r2SCAN+rVV10 predicts that P-3m1 NiTe2(0001) on top of P42/mnm SnO2(110), coincidence cell 2 has a shortest distance across of 2.14 Å and an interface dipole of -1.27 eV.

r2SCAN+rVV10 gives P4/mmm FePt(100) on top of P42/mnm SnO2(100) a shortest distance across of 1.93 Å and an interface dipole of -1.89 eV.

r2SCAN+rVV10 predicts that P63/m Nb3S4(11-20) on C2/c Ta2O5(110) has a shortest distance across of 2.14 Å and an interface dipole of 0.72 eV.

r2SCAN+rVV10 gives P63/mmc Cd(0001) on top of Pn-3m Cu2O(111) a shortest distance across of 2.32 Å and an interface dipole of -0.462 eV.

r2SCAN+rVV10 predicts that Pm-3m SrTl(110) on P21/c HfO2(10-1) has a shortest distance across of 2.30 Å and an interface dipole of -0.159 eV.

r2SCAN+rVV10 gives Pm-3m TiIr3(110) on top of Pm-3m Ca3SnO(110) a shortest distance across of 2.66 Å and an interface dipole of 2.54 eV.

r2SCAN+rVV10 predicts that Fm-3m HfB12(111) on top of P63mc BeO(10-10) has a shortest distance across of 1.60 Å and an interface dipole of 2.58 eV.

r2SCAN+rVV10 predicts that P-6m2 MoP(0001) on P63mc ZnO(0001)A has a shortest distance across of 2.06 Å and an interface dipole of -0.584 eV.

r2SCAN+rVV10 gives C2/m Ni3Sn4(100) on top of C2/c Bi2Se3O10(100), coincidence cell 2 a shortest distance across of 1.88 Å and an interface dipole of -1.27 eV.

r2SCAN+rVV10 gives Fm-3m ScS(100) on top of C2/m Ga2O3(100) a shortest distance across of 2.15 Å and an interface dipole of -1.14 eV.

r2SCAN+rVV10 gives F-43m ZnS(100) on top of I-42d ZnGeP2(100), coincidence cell 2 a shortest distance across of 2.26 Å.

r2SCAN+rVV10 gives Fm-3m VH2(111) on top of Pnna SnWO4(100) a shortest distance across of 2.00 Å and an interface dipole of -0.41 eV.

r2SCAN+rVV10 gives I4/mcm V5Si3(110) on top of I41md NbAs(001), coincidence cell 2 a shortest distance across of 2.39 Å.

r2SCAN+rVV10 gives P-43m Cu3TaSe4(110) on top of R-3m Ba3V2O8(01-12) a shortest distance across of 1.97 Å.

r2SCAN+rVV10 predicts that I4/m Nb5Se4(110) on C2/m AlWO4(20-1) has a shortest distance across of 2.06 Å and an interface dipole of -1.34 eV.

r2SCAN+rVV10 predicts that I4/mmm Pt2Si(112) on top of R3m MoS2(0001) has a shortest distance across of 2.44 Å and an interface dipole of 0.42 eV.

r2SCAN+rVV10 gives Fm-3m Ir(111) on P-3m1 SrMg2Bi2(0001) a shortest distance across of 2.66 Å and an interface dipole of 2.53 eV.

r2SCAN+rVV10 predicts that Pnma PtSi(100) on top of P63cm YInO3(11-20) has a shortest distance across of 1.66 Å and an interface dipole of 1.68 eV.

r2SCAN+rVV10 gives Fm-3m Pb(110) on top of Pnnm CaCl2(010) a shortest distance across of 3.13 Å and an interface dipole of -0.475 eV.

r2SCAN+rVV10 predicts that P-43m Cu3VSe4(110) on top of Fm-3m NaI(110) has a shortest distance across of 2.55 Å.

r2SCAN+rVV10 gives P4/mmm FePd(001) on top of Fm-3m MgO(100) a shortest distance across of 2.53 Å and an interface dipole of 1.35 eV.

r2SCAN+rVV10 gives P4/mmm TiAl(001) on top of P-1 HfZrO4(101) [baddeleyite (-101)] a shortest distance across of 2.02 Å and an interface dipole of 1.91 eV.

r2SCAN+rVV10 predicts that Fm-3m Pd(111) on P3121 GaPO4(10-10), fit 2 has a shortest distance across of 2.14 Å and an interface dipole of -0.0892 eV.

r2SCAN+rVV10 gives R-3 MgTiO3(0001) on P42/mnm GeO2(101) a shortest distance across of 2.03 Å.